DFT results

formula & space group & functional & remark & result & observed \\
\hline
V$_6$BaO$_{11}$ & P6$_3$/mmc & r2SCAN+D3 & - & elastic constant C33 301 GPa; elastic constant C44 99.2 GPa; elastic constant C66 91.2 GPa & - \\
Li4OBrI & I4mm & DFT (PBEsol) & - & elastic constant C33 30.73 GPa; elastic constant C44 16.53 GPa; Poisson's ratio (Hill average) 0.226; longitudinal speed of sound in a polycrystal 3.836 km/s; transverse speed of sound in a polycrystal 2.282 km/s; elastic Debye temperature 295.8 K & - \\
HfYB$_4$ & P6/mmm & hybrid DFT (HSE06) & - & elastic constant C33 426.6 GPa; elastic constant C44 222.4 GPa; Poisson's ratio (Hill average) 0.113; longitudinal speed of sound in a polycrystal 7.988 km/s; transverse speed of sound in a polycrystal 5.276 km/s; elastic Debye temperature 776.6 K & - \\
chromite (Cr$_2$FeO$_4$) & - & revPBE+D3 & D3 may have made this false & elastic constant C33 232 GPa; elastic constant C44 71.3 GPa; elastic constant C66 71.3 GPa & C44 = 117 GPa (chromite, spinel, single crystal, 298 K) \\